Calculated properties

Ba2MgIn3Al4 in P-4m2 by r²SCAN => Ba 5d PDOS at EF (states/eV/Ba atom) 0.28, In 5s PDOS at EF (states/eV/In atom) 0.022, In 5p PDOS at EF (states/eV/In atom) 0.15, Al 3p PDOS at EF (states/eV/Al atom) 0.26
Y3VO6 in Cmc21 by r2SCAN+U => root mean square displacement (RMSD) of Y along the crystallographic a axis at 298 K 0.070 Å, rms displacement u_rms of Y along [010] at T = 298 K 0.066 Å, rms vibrational amplitude of yttrium in the c direction at 298 K 0.067 Å, root mean square displacement (RMSD) of V along the crystallographic a axis at 298 K 0.070 Å, rms displacement u_rms of V along [010] at T = 298 K 0.068 Å, rms vibrational amplitude of vanadium in the c direction at 298 K 0.063 Å
Eu2IrGa3 in P63/mmc by r²SCAN => plasma frequency ωp 2.01 eV, Fermi velocity vF (rms) 1.86 ×10⁵ m/s, λ × ρ0 25.3 ×10⁻¹⁶ Ω m², plasma frequency along the direction where it is lowest 1.93 eV, Drude plasma energy (maximum over directions) 2.05 eV, electrical resistivity times electron mean free path (ρ·λ) for transport along the best axis 24.1 ×10⁻¹⁶ Ω m²
Tl2B12H12 in Fm-3 by r²SCAN => mean Bader effective charge QB of Tl 0.81 e, mean Bader effective charge QB of B 0.50 e, mean Bader effective charge QB of H -0.64 e
BiInTeO6 in P-31c by r²SCAN => static εr 25.0
Al₄NPAs₂ in #111, +2% biaxial strain parallel to (001) by r²SCAN => calculated minimum vertical band gap 0.474 eV
In₄CdSb₄Se in #160, positive charge carriers (holes) by r2SCAN + spin-orbit coupling (remark: The undoped crystal's own electrons and holes change the coefficient by 10 μV/K or more up to 10¹⁸ per cm³ at 300 K, up to 10¹⁹ at 600 K and up to 10²⁰ at 900 K, and the second set's often at heavier doping and lower temperature too. Those values, of which some even have their sign reversed, hang on the gap, and on giving electrons and holes the same relaxation time. r2SCAN can close a real gap. HSE06 gives these bands a gap of 0.09 eV) => absolute Seebeck coefficient S(T = 600 K) at doping level N = 1e+18 cm⁻³ -26 μV K⁻¹, absolute Seebeck coefficient S(T = 600 K) at doping level N = 1e+19 cm⁻³ 97 μV K⁻¹, absolute Seebeck coefficient S(T = 600 K) at doping level N = 1e+20 cm⁻³ 89 μV K⁻¹
C₄H₁₀DyN₃O₁₂ in #2 by r2SCAN+rVV10 => closest O–H contact distance 0.97 Å, closest N–H contact distance 1.03 Å, closest C–H contact distance 1.09 Å, closest O–N contact distance 1.23 Å, closest C–O contact distance 1.25 Å, closest Dy–O contact distance 2.24 Å
Ru₂SrSiP in #107, (101) surface, terminated by half a plane of Sr over Ru and Si by r²SCAN => work function 2.96 eV
SrCaGa4O8 in Imm2 by HSE => calculated energy gap 4.76 eV
UCs₂S₂Cl₄ in #12 by r2SCAN+rVV10 => VB1–VB2 splitting 0.00 eV
AuAlTe2 in P42/m by HSE => calculated Eg (direct) 2.89 eV, calculated band-gap energy (incl. SOC) 2.37 eV, calculated direct band gap with SOC 2.72 eV
Zr₃ON₃ in #217 by r²SCAN => crystal density 5.72 g/cm3, decomposition energy (negative if stable) 106 meV atom⁻¹, cohesive energy Ec 7.07 eV/atom, total density of states (TDOS) at EF 0.17 per eV per atom
C-type Sc₂O₃, complex of the Sc vacancy and a H interstitial by HSE (remark: the host may rearrange around v_Sc–H_i(+1)) => (0/+) CTL above the VBM 1.47 eV, (0/+) CTL below the CBM 4.23 eV
AgSnTlS3 in Cmcm, +0.8% biaxial strain in the (001) plane by vdW-DF-cx => calculated minimum vertical band gap 0.466 eV
IrPaLi₂O₆ in #148 by r²SCAN => net magnetization 0.00 μB per atom
TiRh6Ga in P4/mmm by r²SCAN => ε2^inter(0.5 eV) 86, ε2^inter(0.75 eV) 64, ε2^inter(1 eV) 63, ε2^inter(1.25 eV) 54, ε2^inter(1.5 eV) 54, ε2^inter(2 eV) 39
MgVBr4 in P2/m by r2SCAN+U+rVV10 => me* 5.20 m_0
Cu₂NiLa₂ in #12 by r²SCAN => average volume of lanthanum atoms by Bader partitioning 24.1 Å^3, average volume of nickel atoms by Bader partitioning 19.0 Å^3, average volume of copper atoms by Bader partitioning 21.1 Å^3
Li₂MgSiTe₄ in #121 by HSE => volume per atom 30.2 Å³ per atom
BaAsS₂ in #14 by r2SCAN + spin-orbit coupling => 900 K conductivity-to-relaxation-time ratio (undoped) 0.00099 ×10¹⁸ per Ω m s
cubic CoSi (100) on top of monoclinic Bi₂Se₃O₁₀ (110) by r2SCAN+rVV10 (remark: this method failed a lab check: work of separation) => work of separation (WoS) 0.781 J m⁻²
AlGa₃AsSb₃ in #156 by PET-OMAD-S (machine-learned potential) => min. optical phonon freq. at Γ (imag. as negative) 37.41 1/cm
CrB-type YSi in #63, +0.75% [001]/[010] shear strain by rMGGAC => near-Fermi-level density of states (DOS, window half-width ≈ 0.2 eV) 0.446 states/eV per atom, mean Fermi velocity ⟨vF⟩ 4.998 10⁵ m/s
MgSrBaP₂ in #36 by r2SCAN and r2SCAN+rVV10 => high-frequency dielectric constant 7.36, ionic dielectric constant ε_ion 7.34, refractive index n 2.71, double refraction 0.081, R (below Eg) 0.213, electronic polarisability 22.9 Å³ per formula unit
Ni₃MgO₄ in #221 by HSEsol => volume per atom 8.8 Å³ per atom
Co₃W in #166 by N12 => near-Fermi-level density of states (DOS, window half-width ≈ 0.4 eV) 0.869 states/eV per atom, spin polarisation near the Fermi level -7.58 %, highest spin moment of any atom 0.357 μB
PdTi₁₀Sb₅ in #97 by r²SCAN => closest Pd–Sb contact distance 2.63 Å, smallest titanium–titanium separation d_min 2.63 Å, closest Ti–Sb contact distance 2.76 Å
GaCaBaF₇ in #13 by r²SCAN => root mean square displacement (RMSD) of Ga along the crystallographic a axis at 298 K 0.084 Å, rms displacement u_rms of Ga along [010] at T = 298 K 0.085 Å, rms vibrational amplitude of gallium in the c direction at 298 K 0.078 Å, root mean square displacement (RMSD) of F along the crystallographic a axis at 298 K 0.118 Å, rms displacement u_rms of F along [010] at T = 298 K 0.120 Å, rms vibrational amplitude of fluorine in the c direction at 298 K 0.116 Å
NbSi₂ in contact with ZnTe (110) by r2SCAN with HSE06 band edges (remark: this method failed a lab check: a barrier's change between two contacts on one III–V crystal; this method failed a lab check: a barrier's change between two nitrides or other such compounds on Si or Ge) => n-type barrier height 1.06 eV, p-type barrier height 0.90 eV
IrFe₃Hf₂ in #166 by r2SCAN + spin-orbit coupling => Fe orbital moment for magnetization along the c axis 0.056 μB, orbital moment of Fe for a-axis magnetisation 0.092 μB
interface between a-Si₀.₆Hf₀.₄O₁.₄₅N₀.₃₆ and 1L-WS₂ by dielectric-dependent PBE0 (remark: a learned potential made the glass; this method failed its lab check) => calculated band gap of the dielectric 6.303 eV